Ta2NbWRu2 (Cmmm, #65), at 10 GPa
functional: PBEsol
lowest optical phonon at the zone centre (negative if imaginary): 108.9 cm⁻¹

Al3PSb2 (I-4m2, #119), at 6 GPa
functional: PBEsol
lowest optical phonon at the zone centre (negative if imaginary): 43.33 cm⁻¹

MgCd3STe3 (Amm2, #38)
functional: r²SCAN
lowest optical phonon at the zone centre (negative if imaginary): 30.46 cm⁻¹

YGa2 (Cmcm, #63), on the lattice of ScGa2
functional: HSE06
lowest optical phonon at the zone centre (negative if imaginary): 50.29 cm⁻¹